Computed values

1. MoNdBa$_2$O$_6$ [#12]: r²SCAN+U shortest Mo–O distance 1.91 Å, shortest Nd–O distance 2.33 Å, shortest Ba–O distance 2.75 Å
2. Pd$_2$Se [#15]: r²SCAN shortest Pd–Se distance 2.56 Å